formula  symmetry  system  theory  result
orthorhombic CsMgInF6  Imma, #74  -  r2SCAN meta-GGA  Cs 5p orbital occupancy per atom 6.0; VBM-referenced center of mass of the occupied Cs 5p partial DOS -4.82 eV; In 5s orbital occupancy per atom 0.4; VBM-referenced center of mass of the occupied In 5s partial DOS -4.55 eV; In 5p orbital occupancy per atom 0.5; VBM-referenced center of mass of the occupied In 5p partial DOS -2.90 eV
monoclinic AgCuSe (silver copper selenide)  C2/m, #12  -  r2SCAN meta-GGA  position of the reflectivity dip 570 nm; R at the reflectance dip 30 %
layered Li2MnO3  C2/m  -  r2SCAN+U  Mn–O nearest-neighbor distance 1.90 angstrom; Li–O nearest-neighbor distance 2.00 angstrom
orthorhombic CsInO  Cmce, #64  -  r2SCAN+rVV10  solar absorptivity of the opaque material 67 %; bandwidth of hyperbolic dispersion 1.44 eV; ⟨ε2^inter⟩ (800–2500 nm) 9.5
hexagonal CrMoS4  P-6m2, #187  at 300 K  r2SCAN+rVV10  κL 53 W/m·K; kL (no isotope scattering) 58 W/m·K; lattice thermal conductivity at a grain size of 100 nm 24 W/m·K; lattice thermal diffusivity αL 27 mm²/s; isochoric heat capacity per unit volume 1.98 MJ/(m³ K); heat-capacity-weighted anharmonic phonon linewidth as a percentage of frequency 0.28
tetragonal In2SnSe  I-42d, #122  -  r2SCAN meta-GGA  density 5.35 g/cm³; E_coh 2.95 eV per atom; density of states at the Fermi level 0.00 per eV per atom
orthorhombic La4CoSnBi  Cmcm, #63  -  r2SCAN meta-GGA  reflectance at a wavelength of 450 nm 41 %; reflectance at a wavelength of 550 nm 46 %; reflectance at a wavelength of 633 nm 45 %; reflectance at a wavelength of 650 nm 44 %
orthorhombic CeSi3N5  P2_12_12_1, #19  -  r2SCAN meta-GGA  energy offset ΔE to the next same-spin valence band 0.00 eV; absolute VBM↑–VBM↓ separation 1.77 eV
HfZr3N4  R-3m  -  r2SCAN meta-GGA  net magnetization 0.00 Bohr magnetons per atom
rock salt indium monophosphide  Fm-3m, #225  +1% biaxial strain in the (110) plane  vdW-DF-C09  wavenumber of the lowest-lying optical phonon at the Brillouin zone centre (negative if imaginary) 150.8 cm^-1
Ni2PdCu3P6  R-3  -  r2SCAN meta-GGA  heat of formation -0.15 eV per atom
CoSn-type RhPb  -  -  r2SCAN meta-GGA  imaginary part of the interband dielectric function at 0.5 eV 13; imaginary part of the interband dielectric function at 0.75 eV 19; imaginary part of the interband dielectric function at 1 eV 18; imaginary part of the interband dielectric function at 1.25 eV 21; imaginary part of the interband dielectric function at 1.5 eV 35; imaginary part of the interband dielectric function at 2 eV 20
monoclinic SmPtGeBr7  C2/m, #12  -  r2SCAN+rVV10  heat of formation -1.16 eV per atom
orthorhombic Ba4PdTaO8  Cmmm, #65  -  r2SCAN meta-GGA  calculated direct gap Eg^dir 1.15 eV; calculated Eg (with SOC) 0.93 eV
betaII-lithium iron orthosilicate  -  -  r2SCAN+U  calculated Eg of the non-polar reference phase 2.62 eV
TaCoGe  P4/nmm  -  r2SCAN meta-GGA  electronic DOS in a window of about ±0.2 eV centered on the Fermi energy 0.367 states/eV per atom
trigonal Be3GaAlSi6O18  P-31c, #163  -  r2SCAN meta-GGA  B0 183 GPa
orthorhombic ScTaRu  Cmcm, #63  -  r2SCAN meta-GGA  unscreened intraband plasma energy 4.22 eV; minimum unscreened ħω_p over polarizations 3.09 eV; lowest bulk plasmon energy 14.70 eV; solar absorptivity of the opaque material 43 %; T_vis of a 10 nm film 16 %; bandwidth of hyperbolic dispersion 0.00 eV
orthorhombic RbPSe6  Pca2_1, #29  -  DFT (PBE)  heat of formation -0.35 eV per atom
Cs2SO4  Pnma  -  r2SCAN meta-GGA  static relative permittivity 6.7
Ti2CrGe6  C222  -  r2SCAN meta-GGA  Fermi-level DOS projected onto Ti 3d orbitals (per eV per Ti atom) 0.61; Fermi-level DOS projected onto Cr 3d orbitals (per eV per Cr atom) 0.63; Fermi-level DOS projected onto Ge 4s orbitals (per eV per Ge atom) 0.025; Fermi-level DOS projected onto Ge 4p orbitals (per eV per Ge atom) 0.12
monoclinic LaDy3S6  P2_1/m, #11  at 600 K  r2SCAN meta-GGA  median phonon mean free path for heat conduction 18 nm; median velocity of the phonons responsible for heat conduction 2.2 km s⁻¹; median phonon lifetime (heat-carrying modes) 8.7 ps
Co(0001) on ZrC(110) (rock salt structure)  -  -  r2SCAN+rVV10  equilibrium interfacial distance d0 1.32 angstrom
orthorhombic LaUPu2O8  Pmmm, #47  -  r2SCAN meta-GGA  U magnetic moment 0.73 Bohr magnetons; Pu magnetic moment 3.72 Bohr magnetons